DFT results

r2SCAN predicts that the Cu9Al4-based alloy with site fractions of 7/36 Au on the Cu sublattice and 6/16 Zn on the Al sublattice has a volume change vs. the unreacted elements of -2.60 %, an enthalpy of formation of -0.1980 eV/atom and an energy relative to competing phases of 0.0098 eV/atom.
r2SCAN gives Pd3Ag in Imm2 a hull distance of 26 meV atom⁻¹, an energy of cohesion of 3.81 eV atom⁻¹, an electronic density of states at the Fermi level N(EF) of 1.05 per eV per atom, a bare electronic specific heat coefficient γ of 9.88 mJ/(mol K²) and a theoretical density of 11.44 g/cm3.
r2SCAN gives CsAgRu2O8 in R-3 a hull distance of 32 meV atom⁻¹, an energy of cohesion of 4.16 eV atom⁻¹, an electronic density of states at the Fermi level N(EF) of 0.46 per eV per atom, a bare electronic specific heat coefficient γ of 13.2 mJ/(mol K²) and a theoretical density of 4.47 g/cm3.
r2SCAN gives Ti4TaRu in C2/m a hull distance of 32 meV atom⁻¹, an energy of cohesion of 5.76 eV atom⁻¹, an electronic density of states at the Fermi level N(EF) of 1.07 per eV per atom, a bare electronic specific heat coefficient γ of 15.18 mJ/(mol K²), a theoretical density of 8.04 g/cm3 and a SOC-corrected formation energy of -0.262 eV atom⁻¹.